Calculated properties

LiLa4Tl3(110) slab (Im-3m) | RPBE (remark: on the LiLa2Tl side of (110), nearest to Li) | activation barrier Ea for dissociating gaseous N2 on the surface, calculated with the RPBE functional: 0.04 eV